Simulation summary

Within r²SCAN, monoclinic calcium rhodium tin germanide (Ca2RhSnGe) (C2/m) is found to have a mean Bader basin volume (Ca) of 14.8 Å³, a mean Bader basin volume (Rh) of 26.7 Å³, a mean Bader basin volume (Sn) of 27.2 Å³ and a mean Bader basin volume (Ge) of 33.6 Å³.